Computed values

Li2Cu3SbO8 (No. 148) by r2SCAN => electrons per atom (filled shells, O 2p) 5.0, band centre from the valence band top (filled shells, O 2p) -3.05 eV